First-principles data

Calculations on CrTiBr$_6$ (P$\bar{3}$1c, #163) with r²SCAN+U+rVV10 yield a cell volume of 445.0 Å³, a number of formula units Z of 2 and a volume per atom of 27.81 Å³.
With r2SCAN meta-GGA, we obtain for YTa$_2$Ru$_3$ (P4/mmm, #123) a unit-cell volume (Z = 1) of 103.4 Å³ and a volume per atom of 17.24 Å³.